Experimental results

[experimental] K2MoO4 (trigonal, P-3m1, 14 atoms per cell): volume of the conventional unit cell = 267.8 Å³, or 19.13 Å³ per atom
[experimental] Hg (α, R-3m, 3 atoms per cell, hexagonal axes): volume of the conventional unit cell = 69.43 Å³, or 23.14 Å³ per atom